LiRh4AlGe2 [P4/mmm] / r2SCAN / volume per atom: 13 Å³ per atom